DFT results

Calculations on Ac1 Hf2 N4 Pa1 (R-3m, No. 166) with r²SCAN yield a unit-cell volume (hexagonal axes, 24 atoms) of 339.6 Å³.
With r²SCAN, we obtain for hcp Cd (P63/mmc) (remark: doubtful: it relaxed to a cell whose proportions differ from the given one's by over 8%) a unit cell volume of 43.54 Å³ and a number of atoms in the cell of 2.
With r2SCAN+D3(BJ), we obtain for Hg2 O4 S1 (P2/c, No. 13) a unit cell volume of 232.5 Å³ and a number of atoms in the cell of 14.
Calculations on Al1 Bi1 Fe1 La1 O6 (R3, No. 146) with GGA-PBEsol (remark: not the ground state) yield a unit cell volume (hexagonal axes) of 343.9 Å³ and a number of atoms in the cell of 30.
Calculations on Hf3Ni2IrAl3 (P-62m) with r²SCAN yield a cell volume V of 144.9 Å³ and a number of atoms in the cell of 9.
With PBE+D3(BJ), we obtain for Se1 Te1 W1 (P3m1, No. 156) a unit-cell volume of 263.7 Å³, a number of atoms in the cell of 12 and a volume per atom of 21.98 Å³.
With SevenNet-0 (machine-learned potential), we obtain for Nb1 O6 Pb2 Ti1 (Pmm2, No. 25) a volume of the conventional unit cell (10 atoms) of 134.2 Å³.
With HSE, we obtain for I3 Pb1 Tl1 (I4/mcm, No. 140) a unit cell volume (20 atoms) of 935.2 Å³.
With optB86b-vdW, we obtain for LaPdP (P63/mmc) a volume of the unit cell of 124.9 Å³, a number of atoms in the cell of 6 and a volume per atom of 20.81 Å³.
With DFT-LDA, we obtain for As1 Sb1 Te3 (C2/m, No. 12) a cell volume V (Z = 4) of 591.6 Å³ and a volume per atom of 29.58 Å³.
With HSE, we obtain for cubic perovskite CsTaO3 a cell volume V (5 atoms) of 68.85 Å³.
With GGA-PBE, we obtain for As2 Co2 Ni1 Pd1 (P-62m, No. 189) a volume of the unit cell of 236.5 Å³ and a number of atoms in the cell of 18.
With SevenNet-0 (machine-learned potential), we obtain for CaAl2Si2 (P-3m1) a unit cell volume of 106.7 Å³, a number of formula units Z of 1 and a volume per atom of 21.34 Å³.
With r²SCAN, we obtain for Y3Ag4 (R-3) a unit cell volume (hexagonal axes, Z = 6) of 968.1 Å³.
With GGA-PBEsol, we obtain for GeSi3O8 (C2/m) a unit cell volume of 197.4 Å³ and a number of formula units Z of 2.
With GGA-PBEsol, we obtain for Cu1 Nb1 Pt1 (P-6m2, No. 187) a unit cell volume of 43.72 Å³ and a number of atoms in the cell of 3.
With HSE, we obtain for Cr8 La1 O48 Sc7 Te8 (P-1, No. 2) a volume of the unit cell (72 atoms) of 821.5 Å³.
With HSE, we obtain for Ba1 N1 O3 Re1 (Pnma, No. 62) a volume of the unit cell (Z = 4) of 420.0 Å³.
With r2SCAN+rVV10, we obtain for Te1 Th2 (P4/nmm, No. 129) a unit cell volume (Z = 2) of 182.3 Å³.
With r2SCAN+rVV10, we obtain for Cu1 Te2 Zr1 (Pm, No. 6) a cell volume V of 200.5 Å³, a number of formula units Z of 2 and a volume per atom of 25.06 Å³.
Calculations on AlO(OH) (Pmn21) with HSE yield a cell volume V of 56.40 Å³ and a number of formula units Z of 2.
Calculations on Bi1 Sb1 Te3 (C2/m, No. 12) with PBE+D3(BJ) yield a conventional cell volume (20 atoms) of 651.2 Å³ and a volume per atom of 32.56 Å³.
With BEEF-vdW, we obtain for TaNb2V2N5 (P3m1) a volume of the conventional unit cell (Z = 1) of 101.3 Å³.
With PBE+D3(BJ), we obtain for Au1 Bi1 H4 (Cmmm, No. 65) a cell volume (12 atoms) of 151.5 Å³.